{"compound": "NiP₂O₇", "space_group": "#4", "method": "r²SCAN+U", "formation energy [eV per atom]": -1.80}
{"compound": "CaCu2Sn", "space_group": "P63/mmc", "method": "r2SCAN", "resistivity times mean free path along worst axis [×10⁻¹⁶ Ω m²]": 32.3}
{"compound": "Mn2Ni3Al", "space_group": "P-3m1", "method": "r²SCAN with spin–orbit coupling", "magnetic anisotropy constant [MJ/m³]": -0.12, "spin magnetisation [T]": 1.52}
{"compound": "Ag₃NiO₆", "space_group": "#65", "method": "PBEsol+DMFT", "largest lasting moment of a d shell in the paramagnet [μB]": 1.145, "largest instantaneous moment of a d shell [μB]": 1.460}
{"compound": "BaPd3Au9", "space_group": "C2/m", "method": "r2SCAN", "absorption of a small sphere in water (400 to 700 nm) [μm²/μm³]": 20, "absorption of a small sphere in water (700 to 1350 nm) [μm²/μm³]": 5.8}
{"compound": "SnZn₃Sr₂", "space_group": "#69", "method": "r2SCAN", "unscreened plasma energy of free electrons [eV]": 2.93, "least unscreened plasma energy over polarisations [eV]": 2.17, "lowest plasmon [eV]": 10.99, "plasmonic quality −ε1/ε2 at 633 nm": 0.80, "sunlight absorbed by an opaque piece [%]": 40, "daylight through a 10 nm film [%]": 46}
{"compound": "MgZn7O8", "space_group": "P3m1", "system": "Li on Mg's site", "method": "r²SCAN with HSE06 band edges", "remark": "further charges may be stable", "transition level above valence band (0/-1) [eV]": 0.57, "transition level below conduction band (0/-1) [eV]": 2.24}
{"compound": "Bi₂Sr₃Ba₃N₂", "space_group": "#194", "method": "r²SCAN+rVV10", "formation energy [eV per atom]": -1.09}